Computed values

compound, symmetry, functional, mean Ta Bader volume [Å3], mean V Bader volume [Å3], mean Ir Bader volume [Å3]
Ta3V8Ir, R3m, DFT-r2SCAN, 17.2, 12.4, 23.6